Computed values

With PET-MAD-S 1.6 (machine-learned potential), we obtain for Ga4AlBP6 [No. 156] a K_0 of 88 GPa.